Computed values

Within r2SCAN, Ba2Au4Ga3Sb (P-4m2) is found to have a density of 9.69 g/cm³.
Within r²SCAN+rVV10, trigonal Mg3Sb2(10-11) covered by hexagonal Nb4AlC3(0001) is found to have a shortest distance across of 2.80 Å and an interface dipole of 1.58 eV.